{"formula": "MgCdO₂", "sg": "R-3m", "xc": "r2SCANh", "volume of the unit cell (hexagonal axes) [Å³]": 133.0, "number of formula units Z": 3, "volume per atom [Å³]": 11.08}
{"formula": "Co2Fe2Ni3", "sg": "Cm", "xc": "r2SCAN meta-GGA", "volume of the unit cell [Å³]": 153.6, "number of formula units Z": 2}